Calculated properties

Formula	Space group	Functional	Remark	Result
MnAl2	P4/mmm, tetragonal	SCAN	other calculations of this phase find no net moment	net moment 1.84 μB per formula unit
CdCoO2	P-4m2	DFT (r2SCAN)	not the ground state	total magnetic moment 3.04 μB per formula unit